Simulation summary

At the r²SCAN+rVV10 level, CsInP2Rb2 in No. 72 shows an EFG tensor eigenvalue V_zz for P of -6.51 ×10²¹ V/m² and an asymmetry parameter η of the P EFG tensor of 0.27.
At the DFT (r2SCAN) level, LiZnPO4·H2O in No. 33 shows an EFG tensor eigenvalue V_zz for Li of -0.063 ×10²¹ V/m², an asymmetry parameter η of the Li EFG tensor of 0.35, an abs(C_Q) for Li of 0.061 MHz, a highest ν_NQR(Li) of 0.031 MHz, an EFG tensor eigenvalue V_zz for Zn of -2.38 ×10²¹ V/m² and an asymmetry parameter η of the Zn EFG tensor of 0.37.